formula	symmetry	system	method	remark	result
HfAuGa2	P4/mmm	-	r2SCAN	metallic, and in good metals electrons carry most of the heat	bulk modulus divided by modulus of rigidity 2.55; vl 4.02 km s⁻¹; sound velocity vT (shear mode) 2.04 km s⁻¹; Debye-averaged speed of sound 2.29 km s⁻¹; characteristic Debye temperature Θ 264 K; κL,min 0.68 W m⁻¹ K⁻¹
GdPaO4	P4/mmm	-	HSE06	-	calculated band gap 3.88 eV
BaLuGe4N7	P6_3mc	-	r2SCAN	-	magnitude of the Lu quadrupole coupling constant 138 MHz; highest zero-field quadrupole resonance frequency of the Lu nuclei 29.6 MHz
SrAs(11-20) surface	P-62m	outermost layer Sr, subsurface 2 Sr and 6 As, from the bulk band edges	HSE06	-	surface IP 1.98 eV
ordered Sr0.25Ca0.75CrO2	P4/mmm	-	r2SCAN+U	-	E_form -2.57 eV per atom
tellurium(10-10) covered by indium monoselenide (0001) [P6_3/mmc]	-	-	r2SCAN+rVV10 with HSE06 band edges	-	band offset VBM(InSe) − VBM(Te) -0.964 eV; band offset CBM(InSe) − CBM(Te) -0.254 eV
w-BN	P63mc	interstitial Li, in the growth that favours it most	r2SCAN with HSE06 band edges	-	E_form (EF at midgap) 4.80 eV
NaHg	Pm-3m	-	r2SCAN	-	DOS near EF (about ±0.2 eV) 0.408 states/eV per atom; mean Fermi velocity ⟨vF⟩ 10.73 10⁵ m/s; total-energy difference E − E_Cmcm 8.57 meV atom⁻¹
ordered Sr0.5Ca0.5FeAsF	P4mm	-	r2SCAN	-	max. phonon frequency 405 1/cm; highest LO phonon frequency at Γ 401 1/cm; ⟨ωph⟩ 192 1/cm; Debye temperature from the mean phonon frequency 368 K; largest phonon DOS gap 0 1/cm; E_ZPE 35.7 meV atom⁻¹
monoclinic Cu2SnS3	-	-	r2SCAN + SOC	The undoped crystal's own electrons and holes change the coefficient by 10 μV/K or more up to 10¹⁹ per cm³ at 300 K, up to 10²⁰ at 600 K and up to 10²⁰ at 900 K, and the second set's often at heavier doping and lower temperature too. Those values, of which some even have their sign reversed, hang on the gap, and on giving electrons and holes the same relaxation time. r2SCAN usually makes a gap too narrow. HSE06 gives these bands a gap of 0.57 eV	thermoelectric power of the undoped crystal at 300 K with density-of-states scattering -82 μV K⁻¹; thermoelectric power of the undoped crystal at 600 K with density-of-states scattering -51 μV K⁻¹; thermoelectric power of the undoped crystal at 900 K with density-of-states scattering -36 μV K⁻¹
Cd2OS	Cm	-	r2SCAN	-	cadmium phonon band centre 107 1/cm; oxygen phonon band centre 380 1/cm; sulfur phonon band centre 246 1/cm
CoTa2S6	C2/m	-	r2SCAN+rVV10 shifted to the HSE06 gap	-	calculated absorption threshold measured from the band-gap energy 0.32 eV; direct absorption edge (α = 10 μm⁻¹) 0.85 eV; absorption coefficient at 589 nm from direct transitions 22 per μm; ideal PCE at 0.5 μm absorber thickness (direct transitions only) 10.1 %